r²SCAN gives Mg₂AgZn₂Hg (C2/m) a mean distance from Zn to its 6 nearest neighbours of 2.651 Å and a mean distance from Hg to its 6 nearest neighbours of 2.736 Å.